Calculated properties

According to r2SCAN+rVV10, MgCaK$_{2}$Sb$_{2}$ (P-4m2, #115) has an energy above hull of 12 meV/atom, a cohesive energy of 2.76 eV/atom, a density of 3.09 g/cm³ and a formation energy with spin-orbit coupling of -0.852 eV/atom.
At the r2SCAN level, amorphous Zr-N (20 at.% N, balance Zr) (remark: a learned potential made the glass) shows a Kubo-Greenwood resistivity at 300 K of 197 μΩ cm.
At the r2SCAN+rVV10 level, SnAlAgSe$_{4}$ (I-4, #82) shows a nearest neighbours (Al–Se) of 2.40 Å, a nearest neighbours (Sn–Se) of 2.55 Å and a nearest neighbours (Ag–Se) of 2.64 Å.
According to r2SCAN+rVV10, monolayer PtTe2 on Mo(110) has a unrelaxed work of separation of 1.99 J/m², a spacing of 2.49 Å, a work function of the contact of 4.77 eV and a change of vacuum level on adding the sheet of -0.0907 eV.
According to r2SCAN, Pd$_{5}$BaSb$_{2}$ (Immm, #71) has a density of 9.06 g/cm³.
At the HSE06 level, Mn$_{3}$VP$_{6}$O$_{24}$ (R3, #146) shows a sizes of the largest moments within atomic spheres (Mn) of 2.63 μB and a sizes of the largest moments within atomic spheres (O) of 0.13 μB.
At the r2SCAN level, PtPdRhMo (P4mm, #99) shows a reflectance (450 nm) of 68 %, a reflectance (550 nm) of 69 %, a reflectance (633 nm) of 69 % and a reflectance (650 nm) of 69 %.
At the HSE06 level, Cs$_{4}$OI$_{2}$ (I4/mmm, #139) shows a computed band gap of 2.01 eV.
At the r2SCAN+U+rVV10 level, MnAgCl$_{5}$ (Cc, #9) shows an electron mass (along b) of 2.6 m_e, an electron mass (at 8° from c) of 8.0 m_e and an electron mass (at 8° from the normal to the bc plane) of 25 m_e.
At the r2SCAN level, Fe$_{2}$Cr (I4/mmm, #139) shows a colour CIELAB (L*) of 78, a colour CIELAB (a*) of 0.00, a colour CIELAB (b*) of -1 and a colour CIELAB (C*) of 1.
At the r2SCAN+SOC level, p-type transport in θ-TaN (P-6m2, #187) (remark: The undoped crystal's own electrons and holes change the coefficient by 10 μV/K or more up to 10¹⁹ per cm³ at 300 K, up to 10²⁰ at 600 K and up to 10²⁰ at 900 K, and the second set's often at heavier doping and lower temperature too. Those values hang on the overlap, and on giving electrons and holes the same relaxation time. r2SCAN can close a real gap. HSE06 gives these bands no gap) shows a Seebeck coefficient at 300 K (doping 1e+18 per cm³) of 17 μV/K, a Seebeck coefficient at 300 K (doping 1e+19 per cm³) of 25 μV/K and a Seebeck coefficient at 300 K (doping 1e+20 per cm³) of 40 μV/K.
According to r2SCAN+rVV10 shifted to the HSE06 gap, RbLaPuBr6 (P-31c) has a refractive index at 589 nm (across c) of 2.02 and a refractive index at 589 nm (along c) of 1.76.